crystal	space group	theory	remark	result
Ge1 Pt4	P4/mmm	r2SCAN	the magnetic order is undecided	total magnetic moment 0.29 μB per formula unit
Y4Th3Te12	Cm	r²SCAN+D4	-	total magnetic moment 0.00 μB per formula unit
Ba1 Ga3 La5	P1	r2SCAN	the magnetic order is undecided	net moment 0.40 μB/formula unit
La2 Mg1 Y1	I4/mmm	r2SCAN	-	total magnetic moment 0.00 μB per formula unit
K1 O5 Ta1 Ti1	P2_1/m	r2SCAN	-	net moment 0.00 μB/formula unit
Cu1 P1 S3	P4_2/mnm	r2SCAN	-	M_tot per f.u. 0.00 μB
Fe1 Pt2 V1	P4/mmm	PBE	-	total magnetic moment 0.00 μB per formula unit
Bi8 Ni8 Pr7 Zr1	F-43m	HSE06	4f moments left out	magnetic moment 0.00 μB per formula unit
Ba11 C2 N10	Pnn2	r2SCAN	-	total spin moment per formula unit 0.00 μB
divanadium trisulfate	R-3	r2SCAN	-	magnetic moment 4.00 μB per formula unit
Cl1 I2 Li3	I-4m2	r²SCAN+rVV10	-	net moment per formula unit 0.00 μB
antimonyl iodide	P2_1	r2SCAN	-	net moment 0.00 μB/formula unit
Al1 Ga2 N3	Cmc2_1	r²SCAN+rVV10	-	magnetic moment 0.00 μB per formula unit
WIr2Co	Amm2	LDA	-	magnetic moment 0.29 μB per formula unit
uranium digermanide	Cmmm	SOGGA11	other calculations of this phase find no net moment	net magnetic moment 1.42 μB/formula unit
NaCrSi2O6	C2/c	r²SCAN+U	the magnetic order is undecided	total spin moment 3.0 μB/formula unit
HgPt2Te3	P-3m1	r²SCAN+rVV10	-	total magnetic moment 0.00 μB per formula unit
Hf1 Pb2 S4	Cmce	r²SCAN+rVV10	-	total magnetic moment 0.00 μB/formula unit
C15 Laves phase CeIr2	-	r²SCANh	-	net moment 0.91 μB/formula unit
Mo1 Nb1 Ti1	P-3m1	r2SCAN	-	magnetic moment per formula unit 0.00 μB
BaPdBi	Pnma	r2SCAN	-	total spin moment 0.00 μB/formula unit
Ge1 Sc1 Zr1	Pnma	r2SCAN	-	M_tot per f.u. 1.68 μB
cadmium metaborate	I-4	r2SCAN	-	net magnetic moment 0.00 μB/formula unit
B1 Ba1 Fe1 O4	P6_3	r²SCAN+U	-	total magnetic moment 0.00 μB/formula unit